DFT results

Q: What does r2SCAN+rVV10 give for Hg2HfCl5 (P-1)?
A: The Fermi-level DOS projected onto Hg 5d orbitals (per eV per Hg atom) is 0.008, the Fermi-level DOS projected onto Hf 5d orbitals (per eV per Hf atom) is 0.016 and the Fermi-level DOS projected onto Cl 3p orbitals (per eV per Cl atom) is 0.014.

Task: estimate the r2SCAN result for Ba3 La1 Sr12 (P4/mmm).
Answer: Fermi-level DOS projected onto Ba 5d orbitals (per eV per Ba atom) 1.03, Fermi-level DOS projected onto Sr 4d orbitals (per eV per Sr atom) 0.78, Fermi-level DOS projected onto La 5d orbitals (per eV per La atom) 2.06 and Fermi-level DOS projected onto La 4f orbitals (per eV per La atom) 0.069